{"formula": "PtGa2 deposited on InGaP2(001)", "xc": "r²SCAN", "interface energy E_int [J/m2]": 0.55}
{"formula": "indium deposited on 6H-SiC(000-1)", "xc": "r²SCAN", "interface energy E_int [J/m2]": 1.48}